First-principles data

At the DFT (r2SCAN) level, orthorhombic Ho3CrB7 in Cmcm shows a bulk modulus B of 172 GPa. At the r²SCAN+rVV10 with HSE06 band edges level, interstitial H in PtO2 in P63mc shows a luminescence band width at 300 K for capture of a hole by the defect with charge 0 of 0.50 eV.